First-principles data

At the r2SCAN+rVV10 level, CsLi₂Cl₃ (space group Pbcn, orthorhombic) shows a computed Eg (direct) of 6.20 eV.
At the r2SCAN level, Y₂Cu₂O₅ (space group Pna2₁, orthorhombic) shows a TN of 32 K, a T_ord (mean field) of 75 K, a θCW of 69 K, a spin-wave bandwidth of 75 meV, a maximum magnon propagation speed of 3.1 km s⁻¹ and a spin-wave velocity along the slowest direction of 1.1 km s⁻¹.
According to r2SCAN, CaLaNi₄Sn₂ (space group P6̄m2, hexagonal) has an average Bader volume of Ca of 14.7 Å3, an average Bader volume of La of 23.2 Å3, an average Bader volume of Ni of 17.6 Å3 and an average Bader volume of Sn of 25.4 Å3.
At the r2SCAN+rVV10 level, Ag₂HgSnSeS₃ (space group Cm, monoclinic) shows a blueshift of the highest-frequency Raman-active mode under 1% linear compression of 14.5 1/cm.
According to r2SCAN, NiIrCu2 (space group C2/m) has a K0 of 227 GPa.
At the r2SCAN level, Si₁₃As₉ (space group C2/m, monoclinic) shows a formation energy per atom of -0.07 eV per atom.
According to r2SCAN, ordered AgGa₂.₅Al₂.₅ (space group C2/m, monoclinic) has a N_4d(EF) of Ag in states/(eV·Ag atom) of 0.054, a N_4s(EF) of Ga in states/(eV·Ga atom) of 0.10, a N_4p(EF) of Ga in states/(eV·Ga atom) of 0.24 and a N_3p(EF) of Al in states/(eV·Al atom) of 0.22.
At the r2SCAN level, B₂AsP (space group P4̄m2, tetragonal) shows a root-mean-square displacement of boron along the c axis at 298 K of 0.062 Å, an rms vibrational amplitude of boron in a direction perpendicular to c at 298 K of 0.063 Å, a root-mean-square displacement of arsenic along the c axis at 298 K of 0.052 Å, an rms vibrational amplitude of arsenic in a direction perpendicular to c at 298 K of 0.052 Å, a root-mean-square displacement of phosphorus along the c axis at 298 K of 0.054 Å and an rms vibrational amplitude of phosphorus in a direction perpendicular to c at 298 K of 0.054 Å.
According to r2SCAN+rVV10, BaI3 (space group P-1) has an electron occupation of the 5p subshell per barium atom of 6.0, a centre of gravity of the occupied Ba 5p states with respect to the top of the valence band of -12.47 eV, an electron occupation of the 5p subshell per iodine atom of 5.5 and a centre of gravity of the occupied I 5p states with respect to the top of the valence band of -1.45 eV.
At the r2SCAN, from the Fermi surface level, Pt₃Au₂ (space group R3̄m, rhombohedral) shows a ⟨ωp⟩ of 6.71 eV.
At the r2SCAN level, Fe₄Rh₂O₉ (space group P3̄c1, trigonal) shows a formation energy per atom of -1.41 eV per atom.
According to r2SCAN+rVV10, Na₃LiNp₃Se₈ (space group R3̄m, rhombohedral) has a minimum Np–Se interatomic distance of 2.80 Å, a minimum Li–Se interatomic distance of 2.87 Å and a minimum Na–Se interatomic distance of 2.94 Å.
According to r2SCAN, HfTi₅Zn₆ (space group Immm, orthorhombic) has a N_5d(EF) of Hf in states/(eV·Hf atom) of 0.26, a N_3d(EF) of Ti in states/(eV·Ti atom) of 0.51 and a N_3d(EF) of Zn in states/(eV·Zn atom) of 0.007.
At the HISS level, FeRhNi₄ (space group Amm2, orthorhombic) shows a total magnetic moment per atom of 1.31 μB per atom.
According to r2SCAN+rVV10, ordered In₀.₅Ga₀.₅PS₄ (space group P222, orthorhombic) (remark: elastically unstable) has a C44 of 1.7 GPa, a C55 of 5.4 GPa and a C66 of -0.9 GPa.
At the r2SCAN level, the (001) surface of Ca2Pt2Ag (space group Immm) (ending in Ca over Pt2Ag) shows a surface formation energy of 0.97 J m-2.
According to PBEsol, the (1 0 0) facet of DyMn₂Ge₂ (space group I4/mmm, tetragonal) (3.9 Å slab) has a total magnetic moment per atom of 2.13 μB per atom.
According to r2SCAN, Li₄Ca₃Cr₂N₆ (space group C2/m, monoclinic) has a maximum spin moment within an atomic sphere of 0.99 Bohr magnetons.
According to r2SCAN+rVV10, the 121Sb Mössbauer spectrum of Y2SbTe (space group R3m) has an antimony isomer shift referenced to InSb of 1.58 mm/s, a quadrupolar coupling constant at the Sb nucleus of -1.13 mm/s, an EFG Vzz (Sb) of 2.57 ×10²¹ V/m² and a η of the EFG at Sb of 0.00.
According to HSE06, LiMgGa2AlTe4 (space group P21/c) has a computed band gap of 0.88 eV.
According to r2SCAN, VCrGaC (space group P3̄m1, trigonal) has a computed band gap of 0.00 eV.
According to r2SCAN, YSc₅Zn₄ (space group P4/mmm, tetragonal) has a C11 of 107 GPa, a C12 of 48.7 GPa, a C13 of 50.5 GPa, a C33 of 105 GPa, a C44 of 59.5 GPa and a C66 of 53.7 GPa.
According to r2SCAN with spin–orbit coupling, electrons in In2GaAs3 (space group I-4m2) (remark: The undoped crystal's own electrons and holes change the coefficient by 10 μV/K or more up to 10¹⁸ per cm³ at 600 K and up to 10¹⁸ at 900 K, and the second set's often at heavier doping and lower temperature too. Those values hang on the gap, and on giving electrons and holes the same relaxation time. r2SCAN usually makes a gap too narrow. HSE06 gives these bands a gap of 0.49 eV) has a thermopower at 300 K for a doping level of 1e+18 cm⁻³ of -81 μV K⁻¹ and a thermopower at 300 K for a doping level of 1e+19 cm⁻³ of -32 μV K⁻¹.
At the r2SCAN level, MgIn₂Te₄ (space group P4̄2m, tetragonal) shows a lowest optical phonon frequency at Γ (imaginary shown as negative) of 43.99 1/cm.